{"formula": "tetragonal AuAlSe2", "sg": "P42/m", "xc": "r2SCAN+rVV10", "vibrational entropy (50 K) [J/(mol K)]": 34.0, "vibrational entropy (100 K) [J/(mol K)]": 69.6, "vibrational entropy (200 K) [J/(mol K)]": 121.6, "vibrational entropy (298 K) [J/(mol K)]": 157.2, "vibrational entropy (600 K) [J/(mol K)]": 224.0, "vibrational entropy (1000 K) [J/(mol K)]": 274.4}
{"formula": "triclinic Y2CuGe4O12", "sg": "P-1", "xc": "DFT (r2SCAN)", "vibrational entropy (50 K) [J/(mol K)]": 25, "vibrational entropy (100 K) [J/(mol K)]": 95, "vibrational entropy (200 K) [J/(mol K)]": 243, "vibrational entropy (298 K) [J/(mol K)]": 369, "vibrational entropy (600 K) [J/(mol K)]": 646, "vibrational entropy (1000 K) [J/(mol K)]": 872}
{"formula": "FrRb2Au3Sb2", "sg": "R-3m", "xc": "r2SCAN+rVV10", "vibrational entropy (50 K) [J/(mol K)]": 131.2, "vibrational entropy (100 K) [J/(mol K)]": 241.6, "vibrational entropy (200 K) [J/(mol K)]": 370.4, "vibrational entropy (298 K) [J/(mol K)]": 448.8, "vibrational entropy (600 K) [J/(mol K)]": 587.2, "vibrational entropy (1000 K) [J/(mol K)]": 688.8}
{"formula": "CaRh2", "sg": "Fd-3m", "xc": "DFT (r2SCAN)", "vibrational entropy (50 K) [J/(mol K)]": 10.5, "vibrational entropy (100 K) [J/(mol K)]": 37.2, "vibrational entropy (200 K) [J/(mol K)]": 79.2, "vibrational entropy (298 K) [J/(mol K)]": 107.1, "vibrational entropy (600 K) [J/(mol K)]": 158.1, "vibrational entropy (1000 K) [J/(mol K)]": 195.9}
{"formula": "calcium-ferrite-type CaGa2O4", "xc": "DFT (r2SCAN)", "vibrational entropy (50 K) [J/(mol K)]": 3.5, "vibrational entropy (100 K) [J/(mol K)]": 21.0, "vibrational entropy (200 K) [J/(mol K)]": 72.1, "vibrational entropy (298 K) [J/(mol K)]": 119.7, "vibrational entropy (600 K) [J/(mol K)]": 225.4, "vibrational entropy (1000 K) [J/(mol K)]": 310.8}
{"formula": "cubic Zr2C", "xc": "DFT (r2SCAN)", "vibrational entropy (50 K) [J/(mol K)]": 3.3, "vibrational entropy (100 K) [J/(mol K)]": 16.5, "vibrational entropy (200 K) [J/(mol K)]": 44.7, "vibrational entropy (298 K) [J/(mol K)]": 67.2, "vibrational entropy (600 K) [J/(mol K)]": 113.7, "vibrational entropy (1000 K) [J/(mol K)]": 150.6}
{"formula": "monoclinic BaLaCuTe3", "sg": "P21/m", "xc": "r2SCAN+rVV10", "vibrational entropy (50 K) [J/(mol K)]": 57.6, "vibrational entropy (100 K) [J/(mol K)]": 132.6, "vibrational entropy (200 K) [J/(mol K)]": 227.4, "vibrational entropy (298 K) [J/(mol K)]": 285.0, "vibrational entropy (600 K) [J/(mol K)]": 388.8, "vibrational entropy (1000 K) [J/(mol K)]": 465.0}
{"formula": "CaBi4Si3O13", "sg": "P63", "xc": "DFT (r2SCAN)", "vibrational entropy (50 K) [J/(mol K)]": 55, "vibrational entropy (100 K) [J/(mol K)]": 153, "vibrational entropy (200 K) [J/(mol K)]": 330, "vibrational entropy (298 K) [J/(mol K)]": 470, "vibrational entropy (600 K) [J/(mol K)]": 775, "vibrational entropy (1000 K) [J/(mol K)]": 1027}
{"formula": "Cs4Au6S5", "sg": "P31m", "xc": "r2SCAN+rVV10", "vibrational entropy (50 K) [J/(mol K)]": 190, "vibrational entropy (100 K) [J/(mol K)]": 358, "vibrational entropy (200 K) [J/(mol K)]": 570, "vibrational entropy (298 K) [J/(mol K)]": 708, "vibrational entropy (600 K) [J/(mol K)]": 961, "vibrational entropy (1000 K) [J/(mol K)]": 1150}
{"formula": "triclinic Gd3AuO6", "sg": "P-1", "xc": "DFT (r2SCAN)", "vibrational entropy (50 K) [J/(mol K)]": 24, "vibrational entropy (100 K) [J/(mol K)]": 72, "vibrational entropy (200 K) [J/(mol K)]": 163, "vibrational entropy (298 K) [J/(mol K)]": 238, "vibrational entropy (600 K) [J/(mol K)]": 393, "vibrational entropy (1000 K) [J/(mol K)]": 516}
{"formula": "monoclinic MgAu2F8", "sg": "P21/c", "xc": "DFT (r2SCAN)", "vibrational entropy (50 K) [J/(mol K)]": 37, "vibrational entropy (100 K) [J/(mol K)]": 97, "vibrational entropy (200 K) [J/(mol K)]": 205, "vibrational entropy (298 K) [J/(mol K)]": 287, "vibrational entropy (600 K) [J/(mol K)]": 459, "vibrational entropy (1000 K) [J/(mol K)]": 594}
{"formula": "triclinic BiInTa2O8", "sg": "P-1", "xc": "DFT (r2SCAN)", "vibrational entropy (50 K) [J/(mol K)]": 23, "vibrational entropy (100 K) [J/(mol K)]": 74, "vibrational entropy (200 K) [J/(mol K)]": 176, "vibrational entropy (298 K) [J/(mol K)]": 262, "vibrational entropy (600 K) [J/(mol K)]": 443, "vibrational entropy (1000 K) [J/(mol K)]": 589}
{"formula": "orthorhombic Sb2Se3", "sg": "Pnma", "expt.": "standard entropy = 212.1 J/(mol K) (orthorhombic, 298 K)", "xc": "r2SCAN+rVV10", "vibrational entropy (50 K) [J/(mol K)]": 39.0, "vibrational entropy (100 K) [J/(mol K)]": 94.0, "vibrational entropy (200 K) [J/(mol K)]": 169.0, "vibrational entropy (298 K) [J/(mol K)]": 216.5, "vibrational entropy (600 K) [J/(mol K)]": 302.5, "vibrational entropy (1000 K) [J/(mol K)]": 365.5}
{"formula": "LuVO3 perovskite", "expt.": "standard entropy = 94.8 J/(mol K) (298 K)", "xc": "r2SCAN+U", "vibrational entropy (50 K) [J/(mol K)]": 6.5, "vibrational entropy (100 K) [J/(mol K)]": 23.5, "vibrational entropy (200 K) [J/(mol K)]": 61.0, "vibrational entropy (298 K) [J/(mol K)]": 95.5, "vibrational entropy (600 K) [J/(mol K)]": 170.5, "vibrational entropy (1000 K) [J/(mol K)]": 231.5}
{"formula": "orthorhombic BaAu2GeSe4", "sg": "I222", "xc": "r2SCAN+rVV10", "vibrational entropy (50 K) [J/(mol K)]": 77.6, "vibrational entropy (100 K) [J/(mol K)]": 163.2, "vibrational entropy (200 K) [J/(mol K)]": 280.0, "vibrational entropy (298 K) [J/(mol K)]": 354.4, "vibrational entropy (600 K) [J/(mol K)]": 491.2, "vibrational entropy (1000 K) [J/(mol K)]": 592.8}
{"formula": "triclinic BaSbSe2F", "sg": "P-1", "xc": "r2SCAN+rVV10", "vibrational entropy (50 K) [J/(mol K)]": 34.0, "vibrational entropy (100 K) [J/(mol K)]": 83.5, "vibrational entropy (200 K) [J/(mol K)]": 154.5, "vibrational entropy (298 K) [J/(mol K)]": 201.0, "vibrational entropy (600 K) [J/(mol K)]": 286.5, "vibrational entropy (1000 K) [J/(mol K)]": 349.5}
{"formula": "Cd2ZnS3", "sg": "Imm2", "xc": "DFT (r2SCAN)", "vibrational entropy (50 K) [J/(mol K)]": 32.4, "vibrational entropy (100 K) [J/(mol K)]": 78.0, "vibrational entropy (200 K) [J/(mol K)]": 152.4, "vibrational entropy (298 K) [J/(mol K)]": 205.2, "vibrational entropy (600 K) [J/(mol K)]": 305.4, "vibrational entropy (1000 K) [J/(mol K)]": 381.0}
{"formula": "BaCaGa4O8", "sg": "P-31m", "xc": "DFT (r2SCAN)", "vibrational entropy (50 K) [J/(mol K)]": 29, "vibrational entropy (100 K) [J/(mol K)]": 92, "vibrational entropy (200 K) [J/(mol K)]": 214, "vibrational entropy (298 K) [J/(mol K)]": 312, "vibrational entropy (600 K) [J/(mol K)]": 522, "vibrational entropy (1000 K) [J/(mol K)]": 693}
{"formula": "tetragonal NdSF", "sg": "P4/nmm", "xc": "DFT (r2SCAN)", "vibrational entropy (50 K) [J/(mol K)]": 5.7, "vibrational entropy (100 K) [J/(mol K)]": 23.1, "vibrational entropy (200 K) [J/(mol K)]": 57.9, "vibrational entropy (298 K) [J/(mol K)]": 84.0, "vibrational entropy (600 K) [J/(mol K)]": 133.5, "vibrational entropy (1000 K) [J/(mol K)]": 171.3}
{"formula": "Ag2BiO3", "sg": "Pnn2", "xc": "DFT (r2SCAN)", "vibrational entropy (50 K) [J/(mol K)]": 37.8, "vibrational entropy (100 K) [J/(mol K)]": 82.2, "vibrational entropy (200 K) [J/(mol K)]": 150.0, "vibrational entropy (298 K) [J/(mol K)]": 199.8, "vibrational entropy (600 K) [J/(mol K)]": 297.0, "vibrational entropy (1000 K) [J/(mol K)]": 371.4}
{"formula": "marinite Li2Fe(SO4)2", "xc": "r2SCAN+U", "vibrational entropy (50 K) [J/(mol K)]": 13, "vibrational entropy (100 K) [J/(mol K)]": 53, "vibrational entropy (200 K) [J/(mol K)]": 140, "vibrational entropy (298 K) [J/(mol K)]": 216, "vibrational entropy (600 K) [J/(mol K)]": 389, "vibrational entropy (1000 K) [J/(mol K)]": 538}
{"formula": "monoclinic Cu2In2SeS3", "sg": "C2", "xc": "DFT (r2SCAN)", "vibrational entropy (50 K) [J/(mol K)]": 40.0, "vibrational entropy (100 K) [J/(mol K)]": 104.0, "vibrational entropy (200 K) [J/(mol K)]": 207.2, "vibrational entropy (298 K) [J/(mol K)]": 278.4, "vibrational entropy (600 K) [J/(mol K)]": 412.0, "vibrational entropy (1000 K) [J/(mol K)]": 512.8}
{"formula": "monoclinic MnTa2Se4", "sg": "C2/m", "xc": "DFT (r2SCAN)", "vibrational entropy (50 K) [J/(mol K)]": 24.5, "vibrational entropy (100 K) [J/(mol K)]": 83.3, "vibrational entropy (200 K) [J/(mol K)]": 179.9, "vibrational entropy (298 K) [J/(mol K)]": 244.3, "vibrational entropy (600 K) [J/(mol K)]": 362.6, "vibrational entropy (1000 K) [J/(mol K)]": 451.5}
{"formula": "trigonal PbRe2O8", "sg": "P31m", "xc": "DFT (r2SCAN)", "vibrational entropy (50 K) [J/(mol K)]": 59, "vibrational entropy (100 K) [J/(mol K)]": 129, "vibrational entropy (200 K) [J/(mol K)]": 232, "vibrational entropy (298 K) [J/(mol K)]": 308, "vibrational entropy (600 K) [J/(mol K)]": 468, "vibrational entropy (1000 K) [J/(mol K)]": 598}